Crystal & Space group & Case & Theory & Result \\
\hline
K₄HgSb₂ & R3̄m & evaluated at temperature T = 300 K & r2SCAN+rVV10 & lattice contribution to the thermal conductivity parallel to a 0.90 W/(m·K); lattice contribution to the b-axis thermal conductivity 0.90 W/(m·K); phonon thermal conductivity parallel to c 0.90 W/(m·K) \\
Pd₅Au₆Zn & Cmmm & - & r²SCAN & main component Vzz of the EFG tensor at Zn 1.37 ×10²¹ V/m²; Zn quadrupolar asymmetry parameter ηQ 0.12; absolute value of eQV_zz/h at the zinc nucleus 4.04 MHz; maximum zinc nuclear quadrupole resonance (NQR) frequency 1.21 MHz \\
Mg₂Ga₂Te₂S₃ & P3̄m1 & - & r2SCAN+rVV10 & area-normalized exfoliation energy 16.1 meV Å⁻²; exfoliation energy per atom 24 meV per atom; single-layer ionisation potential 5.28 eV \\
RbTlSnF₆ & P3̄1c & - & r²SCAN & formation energy relative to the convex hull 36 meV per atom; E_coh per atom 3.96 eV per atom; density 5.16 g/cm³; formation energy with SOC -2.671 eV per atom \\
Sr₃La(CN₂)₂F₅ & Cm & Sr diffusion via vacancies, ion charge: 2, path: the easiest & HSE06 on a learned potential's paths & activation barrier for hopping 0.79 eV \\
MgRuB & Cmcm & - & r²SCAN & formation energy per atom -0.25 eV per atom \\
ScHf₂Co₃ & P4/mmm & - & r²SCAN & shear modulus μ 81.2 GPa; modulus of elasticity in tension 203 GPa; ν 0.25; density 10.1 g/cm³; inverse volume compressibility 136 GPa; A^U 0.02 \\
LaCuNb₂O₇Cl & Pbam & - & r²SCAN & effective electron mass in the b direction 0.95 m₀; me*[100] 4.2 m₀ \\
Cs(NH₃)₂Te & C2/c & - & r2SCAN+rVV10 & absolute value of eQV_zz/h at the nitrogen nucleus 3.59 MHz; maximum nitrogen nuclear quadrupole resonance (NQR) frequency 2.73 MHz; main component Vzz of the EFG tensor at Te 68.8 ×10²¹ V/m²; Te quadrupolar asymmetry parameter ηQ 0.25 \\
Fr₂NaGdF₆ & Fm3̄m & - & HSE06 & computed direct gap Eg^dir 8.31 eV; computed Eg^SOC 8.06 eV \\
BaCd2O3 & Pmmn & - & HSE06 & bulk modulus K at the HSE06 level 97 GPa; shear modulus (HSE06) 35 GPa; modulus of elasticity (HSE06) 94 GPa \\
AuSn₂ & R3̄m & shear strain of +0.75% between the [112̄0] and [0001] directions & optB88-vdW & electronic density of states near the Fermi level (within about 0.2 eV) 0.536 states/eV per atom; Fermi-surface average of vF 9.035 10⁵ m/s; strain energy per atom -0.013 meV per atom; shear component of the stress tensor 0.026 GPa \\
BaGaSi & P6₃/mmc & - & r²SCAN & CIELAB lightness L* 70; a* -5; b* coordinate in CIELAB colour space 6; C* value in CIELAB color space 7 \\
Hf₂V₃Ga & P6₃/mmc & - & r²SCAN & density 9.58 g/cm³; energy relative to the most stable decomposition products 12 meV per atom; density of states at the Fermi level 0.91 per eV per atom \\
Sr₂NpTiO₆ & C2/m & - & HSE06 & computed direct gap Eg^dir 2.92 eV \\
Co₆Ni₃Ir & P2₁/m & - & r²SCAN & unsigned on-site spin magnetic moment (Co, w/ SOC) 1.98 Bohr magnetons; unsigned on-site spin magnetic moment (Ni, w/ SOC) 0.78 Bohr magnetons; unsigned on-site spin magnetic moment (Ir, w/ SOC) 0.75 Bohr magnetons; net spin magnetic moment including spin–orbit interaction 13.94 μB per formula unit \\